DFT results

Q: What does r2SCAN+rVV10 give for C2/m Y2Si2O7(110) on F-43m InAs(110)?
A: The W_sep is 0.460 J/m2, the shortest interfacial contact distance is 2.21 Å and the interfacial dipole shift is -0.776 eV.

Q: What does r2SCAN+U give for monoclinic Ba₃U₄O₁₂ in C2/m?
A: The largest sphere-integrated spin magnetic moment is 1.63 μB and the relative energy of the lowest-lying non-altermagnetic spin structure (lowest altermagnet taken as zero) is -1.2 meV per magnetic atom.